Calculated properties

AgGaTeSe (Cc) by DFT (r2SCAN) -> powder SHG coefficient 88.6 pm/V, maximum SHG coefficient d for parallel pump and harmonic polarizations 147 pm/V, Miller's ratio 0.180 pm/V